DFT-r2SCAN run on AlHo in #57 finished: unscreened Drude plasma frequency ħω_p = 2.35 eV, smallest principal Drude plasma energy ħω_p = 1.66 eV, lowest-energy plasmon = 14.06 eV, plasmonic FOM (−Re ε/Im ε) at 633 nm = 0.17, solar absorptance of an opaque sample = 42 %, luminous transmittance of a 10 nm thick film = 25 %
DFT-r2SCAN run on PdPtCuIn in F-43m finished: unscreened Drude plasma frequency ħω_p = 7.09 eV, plasmonic FOM (−Re ε/Im ε) at 633 nm = 0.68, solar absorptance of an opaque sample = 31 %, luminous transmittance of a 10 nm thick film = 38 %, average interband ε₂ between 800 and 2500 nm = 16
DFT-r2SCAN run on Ti8In in I4/mmm finished: unscreened Drude plasma frequency ħω_p = 2.15 eV, smallest principal Drude plasma energy ħω_p = 2.01 eV, lowest-energy plasmon = 16.86 eV, plasmonic FOM (−Re ε/Im ε) at 633 nm = 0.12, solar absorptance of an opaque sample = 41 %, luminous transmittance of a 10 nm thick film = 22 %
DFT-r2SCAN run on Al4Ga2NiY in #123 finished: unscreened Drude plasma frequency ħω_p = 4.55 eV, smallest principal Drude plasma energy ħω_p = 4.42 eV, lowest-energy plasmon = 15.17 eV, solar absorptance of an opaque sample = 42 %, luminous transmittance of a 10 nm thick film = 20 %, energy width ΔE of the hyperbolic window = 0.00 eV
DFT-r2SCAN run on GaY6P2S3 in #12 finished: unscreened Drude plasma frequency ħω_p = 3.24 eV, smallest principal Drude plasma energy ħω_p = 3.06 eV, lowest-energy plasmon = 16.78 eV, solar absorptance of an opaque sample = 59 %, luminous transmittance of a 10 nm thick film = 56 %, energy width ΔE of the hyperbolic window = 0.00 eV
DFT-r2SCAN run on AlTi2N in #166 finished: unscreened Drude plasma frequency ħω_p = 3.73 eV, lowest-energy plasmon = 16.18 eV, solar absorptance of an opaque sample = 45 %, luminous transmittance of a 10 nm thick film = 22 %, energy width ΔE of the hyperbolic window = 0.00 eV, average interband ε₂ between 800 and 2500 nm = 30
DFT-r2SCAN run on Ti2Ru5SiB2 in P4/mbm finished: unscreened Drude plasma frequency ħω_p = 3.40 eV, smallest principal Drude plasma energy ħω_p = 2.06 eV, lowest-energy plasmon = 23.97 eV, solar absorptance of an opaque sample = 47 %, luminous transmittance of a 10 nm thick film = 16 %, energy width ΔE of the hyperbolic window = 0.00 eV
DFT-r2SCAN run on TlCu2Gd2 in #65 finished: unscreened Drude plasma frequency ħω_p = 4.41 eV, smallest principal Drude plasma energy ħω_p = 3.45 eV, lowest-energy plasmon = 11.57 eV, plasmonic FOM (−Re ε/Im ε) at 633 nm = 0.12, solar absorptance of an opaque sample = 42 %, luminous transmittance of a 10 nm thick film = 31 %
DFT-r2SCAN run on RhCo3Mn4 in #139 finished: unscreened Drude plasma frequency ħω_p = 4.43 eV, smallest principal Drude plasma energy ħω_p = 4.36 eV, lowest-energy plasmon = 9.24 eV, solar absorptance of an opaque sample = 42 %, luminous transmittance of a 10 nm thick film = 21 %, energy width ΔE of the hyperbolic window = 0.00 eV
DFT-r2SCAN run on Pt4RhTa in #12 finished: unscreened Drude plasma frequency ħω_p = 4.61 eV, smallest principal Drude plasma energy ħω_p = 4.44 eV, plasmonic FOM (−Re ε/Im ε) at 633 nm = 0.12, solar absorptance of an opaque sample = 34 %, luminous transmittance of a 10 nm thick film = 16 %, energy width ΔE of the hyperbolic window = 0.00 eV
DFT-r2SCAN run on Pd8Bi4Se in Pmm2 finished: unscreened Drude plasma frequency ħω_p = 3.19 eV, smallest principal Drude plasma energy ħω_p = 1.82 eV, lowest-energy plasmon = 13.13 eV, plasmonic FOM (−Re ε/Im ε) at 633 nm = 0.34, solar absorptance of an opaque sample = 35 %, luminous transmittance of a 10 nm thick film = 23 %
DFT-r2SCAN run on PtNiCoFe in #47 finished: unscreened Drude plasma frequency ħω_p = 6.23 eV, smallest principal Drude plasma energy ħω_p = 6.04 eV, plasmonic FOM (−Re ε/Im ε) at 633 nm = 0.17, solar absorptance of an opaque sample = 35 %, luminous transmittance of a 10 nm thick film = 14 %, energy width ΔE of the hyperbolic window = 0.00 eV